r2SCAN+D3(BJ) run on InAlS₂Se [Cmc2₁] finished: me* = 0.30 m₀
PBEsol+D3(BJ) run on PbCd₃S₄ [Cm] finished: me* = 0.42 m₀